First-principles data

With SevenNet-l3i5 (machine-learned potential), we obtain for tetragonal AgY₄ in I4/mmm a unit-cell volume (10 atoms) of 294.8 Å³.